Computed values

1. trigonal VErCsBr6 (space group P312): r2SCAN+U+rVV10 electron band mass 8.00 m₀
2. monoclinic NiSbAs (space group P2/m): r2SCAN Ni-3d N(EF) per eV per Ni atom 0.41, Sb-5s N(EF) per eV per Sb atom 0.055, Sb-5p N(EF) per eV per Sb atom 0.32, As-4s N(EF) per eV per As atom 0.058, As-4p N(EF) per eV per As atom 0.27
3. tetragonal Zn3HfSc2 (space group P4/mmm): r2SCAN lightness in the CIE L*a*b* color space 77, color coordinate a* -1, b* 4, CIELAB chroma C* 4
4. SmGdCrNiSi4 (space group Pmmn): r2SCAN+DMFT at 600 K with a fixed double counting (remark: 4f levels left out) magnetic-ion character at the poorer band edge in DMFT, set to 0 if gapless or if a wide band determines the gap 0.00 %
5. CdGeAsP (space group Cc), interstitial H, in the growth that favours it most: r2SCAN with HSE06 band edges (remark: further charges may be stable) E_f(q = +1, EF = E_VBM) 0.86 eV, E_f(q = -1, EF = E_VBM) 2.77 eV
6. cubic Re2SrBaO6 (space group Fm-3m), (221) surface: r2SCAN γ_surf 1.5 J/m^2
7. orthorhombic Cu4Sc3Si4 (space group Immm): r2SCAN highest phonon frequency ω_max 415 cm-1, average phonon frequency ⟨ω⟩ 229 cm-1, Debye temperature θD from the average phonon frequency 439 K, largest phonon band gap 27 cm-1, ZPE 42.6 meV/atom, specific heat cv at 298 K 0.489 J g⁻¹ K⁻¹
8. trigonal LiSrY2B3O9 (space group P321): r2SCAN average atomic basin volume of lithium from Bader analysis 2.8 Å^3, average atomic basin volume of strontium from Bader analysis 16.4 Å^3, average atomic basin volume of yttrium from Bader analysis 12.2 Å^3, average atomic basin volume of boron from Bader analysis 1.7 Å^3, average atomic basin volume of oxygen from Bader analysis 15.5 Å^3
9. orthorhombic Mo2V (space group Cmcm): r2SCAN number of 3d electrons per vanadium atom in filled states 3.8, mean energy of the filled vanadium 3d states measured from the Fermi level -1.76 eV, number of 4d electrons per molybdenum atom in filled states 5.3, mean energy of the filled molybdenum 4d states measured from the Fermi level -2.50 eV
10. hexagonal AlInO3 (space group P63/mmc), Sn replacing In, in the growth that favours it most: r2SCAN with HSE06 band edges (remark: further charges may be stable) E_f(q = +1, EF = E_VBM) -2.88 eV, E_f(q = -1, EF = E_VBM) 5.99 eV
11. tetragonal Al5Co4Fe (space group P4/mmm): r2SCAN number of 3d electrons per iron atom in filled states 6.9, mean energy of the filled iron 3d states measured from the Fermi level -2.18 eV, number of 3d electrons per cobalt atom in filled states 8.1, mean energy of the filled cobalt 3d states measured from the Fermi level -2.05 eV, number of 3p electrons per aluminum atom in filled states 2.3, mean energy of the filled aluminum 3p states measured from the Fermi level -4.36 eV
12. cubic Fe4MnW (space group F-43m): r2SCAN computed bandgap 0.0 eV
13. Sc2ZrRh5Ge2 (space group P4/mbm): r2SCAN number of 4s electrons per germanium atom in filled states 1.4, mean energy of the filled germanium 4s states measured from the Fermi level -9.98 eV, number of 4p electrons per germanium atom in filled states 2.8, mean energy of the filled germanium 4p states measured from the Fermi level -4.52 eV
14. trigonal Pt2ZrLaGe2 (space group P-3m1): MACE-MPA-0 (machine-learned potential) formation energy per atom -1.0 eV/atom
15. cubic ZnNaK2F6 (space group Fm-3m): r2SCAN net magnetization 0.083 T, spin polarization at the Fermi level -100 %
16. trigonal MnLiFr2H6 (space group P-3m1): r2SCAN unsigned on-site spin magnetic moment (Mn, w/ SOC) 1.59 μ_B